When the (001) surface of Si with 1 C, 2 F and 1 H introduced and 1 host Si taken out (structure ID 78123e) is calculated with PBEsol, the relative energy (starting structure = 0) is -0.18 eV.